Calculated properties

At the PBEsol level, Sc3InAl2N6 in P-3m1 shows a frequency of the lowest Γ-point optical mode (negative values denote imaginary frequencies) of 92.14 1/cm, an average high-frequency dielectric constant of 8.363, a mean coefficient of linear thermal expansion at T = 300 K of 8.792 10⁻⁶/K, a thermodynamic Grüneisen parameter γth at 300 K of 1.934, a heat capacity at 300 K under constant pressure of 229.9 J/(mol K) and an entropy S at T = 298.15 K of 204.0 J/(mol K).